Formula & Symmetry & System & Method & Remark & Result \\
\hline
VWAl & I4mm & - & PBEsol+DMFT & - & electronic specific heat coefficient C$_{el}$/T 4.563 mJ/(mol K²) \\
Sc3In2Te6 & C2/m & - & r2SCAN+rVV10 & - & energy above the convex hull 42 meV/atom; E$_{coh}$ per atom 4.06 eV/atom; DOS at E$_{F}$ 0.29 per eV per atom; γ$_{bare}$ 7.7 mJ/(mol K²); D$_{calc}$ 5.54 g/cm^3; E$_{form}$ (SOC) -1.054 eV/atom \\
CsCl-type RhIn & - & +1% strain applied along the [111] axis & PBEsol+DMFT & - & electronic specific heat coefficient C$_{el}$/T 4.524 mJ/(mol K²) \\
KNa$_{4}$Pd$_{3}$F$_{12}$ & Im$\bar{3}$ & - & r²SCAN & - & energy above the convex hull 18 meV/atom; E$_{coh}$ per atom 3.65 eV/atom; DOS at E$_{F}$ 0.61 per eV per atom; γ$_{bare}$ 28.6 mJ/(mol K²); D$_{calc}$ 4.12 g/cm^3 \\
Na$_{2}$ZnSn$_{2}$S$_{6}$ & Fdd2 & - & r2SCAN+rVV10 & - & phonon entropy at 50 K 53 J/(mol K); phonon entropy at 100 K 135 J/(mol K); phonon entropy at 200 K 271 J/(mol K); phonon entropy at 298 K 367 J/(mol K); phonon entropy at 600 K 550 J/(mol K); phonon entropy at 1000 K 688 J/(mol K) \\
Ti$_{4}$C$_{3}$O & Pm$\bar{3}$m & - & PBEsol+DMFT & - & electronic specific heat coefficient C$_{el}$/T 7.072 mJ/(mol K²) \\
MnH2CPO6 & C2/m & - & r2SCAN+U & - & Cv (T = 50 K) 29 J/(mol K); Cv (T = 100 K) 69 J/(mol K); Cv (T = 200 K) 120 J/(mol K); Cv (T = 298 K) 154 J/(mol K); Cv (T = 600 K) 212 J/(mol K); Cv (T = 1000 K) 241 J/(mol K) \\
RhCo$_{2}$Ni & P4mm & (110) face, 3.6-Å-thick slab & PBEsol+DMFT & - & electronic specific heat coefficient C$_{el}$/T 149.44 mJ/(mol K²) \\
Y$_{3}$AgO$_{6}$ & P$\bar{1}$ & - & r²SCAN & - & phonon entropy at 50 K 12 J/(mol K); phonon entropy at 100 K 48 J/(mol K); phonon entropy at 200 K 132 J/(mol K); phonon entropy at 298 K 205 J/(mol K); phonon entropy at 600 K 359 J/(mol K); phonon entropy at 1000 K 482 J/(mol K) \\
Sc$_{2}$Ir$_{3}$Si$_{5}$ & Ibam & - & r²SCAN & - & energy above the convex hull 20 meV/atom; E$_{coh}$ per atom 6.21 eV/atom; DOS at E$_{F}$ 0.34 per eV per atom; γ$_{bare}$ 8.0 mJ/(mol K²); D$_{calc}$ 8.52 g/cm^3; E$_{form}$ (SOC) -0.921 eV/atom \\
LiSnRuO$_{4}$ & Imma & - & r²SCAN & - & energy above the convex hull 71 meV/atom; E$_{coh}$ per atom 4.81 eV/atom; DOS at E$_{F}$ 0.27 per eV per atom; γ$_{bare}$ 4.48 mJ/(mol K²); D$_{calc}$ 6.06 g/cm^3; E$_{form}$ (SOC) -1.594 eV/atom \\
CaY$_{3}$Au$_{2}$ & Pmc2$_{1}$ & - & r²SCAN & - & energy above the convex hull 14 meV/atom; E$_{coh}$ per atom 4.23 eV/atom; DOS at E$_{F}$ 0.85 per eV per atom; γ$_{bare}$ 12.06 mJ/(mol K²); D$_{calc}$ 7.21 g/cm^3; E$_{form}$ (SOC) -0.714 eV/atom \\
CrRh$_{5}$ & Cm & - & PBEsol+DMFT & - & electronic specific heat coefficient C$_{el}$/T 22.080 mJ/(mol K²) \\
Y$_{5}$Zr$_{3}$N$_{8}$ & R$\bar{3}$m & - & r²SCAN & - & energy above the convex hull 4 meV/atom; E$_{coh}$ per atom 6.72 eV/atom; DOS at E$_{F}$ 0.21 per eV per atom; γ$_{bare}$ 8.2 mJ/(mol K²); D$_{calc}$ 6.39 g/cm^3 \\
Au$_{5}$In$_{4}$Ge & P1 & - & r²SCAN & - & energy above the convex hull 62 meV/atom; E$_{coh}$ per atom 3.22 eV/atom; DOS at E$_{F}$ 0.33 per eV per atom; γ$_{bare}$ 7.8 mJ/(mol K²); D$_{calc}$ 11.8 g/cm^3; E$_{form}$ (SOC) -0.166 eV/atom \\
Ta$_{2}$Nb$_{3}$CN$_{4}$ & P3m1 & - & PBEsol+DMFT & - & electronic specific heat coefficient C$_{el}$/T 6.32 mJ/(mol K²) \\
Ga$_{3}$AlBAs$_{5}$ & Imm2 & - & PET-OMAD-S (machine-learned potential) & - & lowest optical-branch frequency at the BZ center (negative for an imaginary mode) 58.35 cm^-1; average linear thermal expansion coefficient at room temperature 4.972 10⁻⁶/K; thermodynamic Grüneisen parameter γ$_{th}$ at room temperature 0.623; constant-pressure heat capacity at room temperature 223.5 J/(mol K); entropy at 298.15 K 301.4 J/(mol K) \\
RuSi (ruthenium monosilicide) & Pnma & - & r²SCAN & - & lowest optical-branch frequency at the BZ center (negative for an imaginary mode) 131.5 cm^-1; average linear thermal expansion coefficient at room temperature 6.551 10⁻⁶/K; thermodynamic Grüneisen parameter γ$_{th}$ at room temperature 1.674; constant-pressure heat capacity at room temperature 44.64 J/(mol K); entropy at 298.15 K 46.14 J/(mol K) \\
Sr$_{2}$Mn$_{2}$P$_{2}$N & C2/m & - & r²SCAN & - & energy above the convex hull 0.0 meV/atom; E$_{coh}$ per atom 4.14 eV/atom; DOS at E$_{F}$ 0.21 per eV per atom; γ$_{bare}$ 3.43 mJ/(mol K²); D$_{calc}$ 4.50 g/cm^3 \\
V2Mn4Zn3C3 & C2/c & - & r²SCAN & - & energy above the convex hull 88 meV/atom; E$_{coh}$ per atom 4.32 eV/atom; DOS at E$_{F}$ 0.44 per eV per atom; γ$_{bare}$ 12.5 mJ/(mol K²); D$_{calc}$ 6.60 g/cm^3 \\
TiRhCoTl & F-43m & - & PBEsol+DMFT & - & electronic specific heat coefficient C$_{el}$/T 28.736 mJ/(mol K²) \\
Cu2NiAlTe4 & I-42m & - & PBEsol+DMFT & - & electronic specific heat coefficient C$_{el}$/T 14.272 mJ/(mol K²) \\
MgMnSiO$_{5}$ & P$\bar{1}$ & - & r2SCAN+U & - & phonon entropy at 50 K 4.0 J/(mol K); phonon entropy at 100 K 20.0 J/(mol K); phonon entropy at 200 K 66.4 J/(mol K); phonon entropy at 298 K 112.0 J/(mol K); phonon entropy at 600 K 221.6 J/(mol K); phonon entropy at 1000 K 316.0 J/(mol K) \\
Hf$_{4}$SiC$_{2}$P & P$\bar{6}$m2 & - & r²SCAN & - & energy above the convex hull 81 meV/atom; E$_{coh}$ per atom 7.13 eV/atom; DOS at E$_{F}$ 0.31 per eV per atom; γ$_{bare}$ 5.92 mJ/(mol K²); D$_{calc}$ 10.79 g/cm^3; E$_{form}$ (SOC) -1.036 eV/atom \\
Mn$_{5}$Fe & Cmmm & - & PBEsol+DMFT & - & electronic specific heat coefficient C$_{el}$/T 43.608 mJ/(mol K²) \\
melt-quenched amorphous Sn$_{12}$Ge$_{50}$Te$_{38}$ (at.%) & - & - & r2SCAN+rVV10 & a learned potential made the glass & vibrational entropy S$_{vib}$ at room temperature 5.26 k_B per atom; vibrational zero-point energy 22.8 meV/atom \\
pure Pt$_{2}$In$_{3}$ & - & - & r²SCAN & - & relative formation volume ΔV$_{f}$/V$_{elements}$ -8.05 %; formation energy -289.50 kJ/mol; energy above the convex hull of competing phases 0.70 kJ/mol; E 126.200 GPa; B$_{0}$ 127.8 GPa; modulus of rigidity (G) 47.3 GPa \\
Ca$_{2}$NiPd$_{3}$Sn$_{4}$ & P$\bar{4}$m2 & - & r²SCAN & - & energy above the convex hull 47 meV/atom; E$_{coh}$ per atom 4.02 eV/atom; DOS at E$_{F}$ 0.47 per eV per atom; γ$_{bare}$ 11.1 mJ/(mol K²); D$_{calc}$ 7.12 g/cm^3; E$_{form}$ (SOC) -0.602 eV/atom \\
YPS4 & I41/acd & - & r²SCAN & - & Cv (T = 50 K) 33.0 J/(mol K); Cv (T = 100 K) 72.6 J/(mol K); Cv (T = 200 K) 111.6 J/(mol K); Cv (T = 298 K) 128.4 J/(mol K); Cv (T = 600 K) 143.4 J/(mol K); Cv (T = 1000 K) 147.0 J/(mol K) \\
Ti$_{4}$CoZn$_{3}$ & P4/mmm & (110) face, 6.4-Å-thick slab & PBEsol+DMFT & - & electronic specific heat coefficient C$_{el}$/T 46.808 mJ/(mol K²) \\
Tm$_{2}$Te$_{3}$ (thulium sesquitelluride) & Fddd & - & r2SCAN+rVV10, harmonic & - & maximum phonon energy ħω_max (r²SCAN) 172 cm^-1; r2SCAN phonon entropy S$_{ph}$(298 K) 226.5 J/(mol K); r2SCAN imaginary soft-mode frequency (most negative value, 0 if none) 0 cm^-1; square root of the one-axis MSD of tellurium atoms at 0 K calculated with the r²SCAN functional 0.0388 angstrom; average vibrational frequency of Te (r2SCAN) 105 cm^-1; ⟨F⟩_Te (r²SCAN) 92 N/m \\
La$_{2}$Mg$_{4}$CoPd & Amm2 & - & r²SCAN & - & energy above the convex hull 58 meV/atom; E$_{coh}$ per atom 3.21 eV/atom; DOS at E$_{F}$ 0.51 per eV per atom; γ$_{bare}$ 9.60 mJ/(mol K²); D$_{calc}$ 4.76 g/cm^3 \\